Computed values

AlB2-type ScZn2 (-3% biaxial strain in the (0001) plane) was studied in LDA, where its lowest optical phonon at the zone centre (negative if imaginary) equals 109.3 cm⁻¹.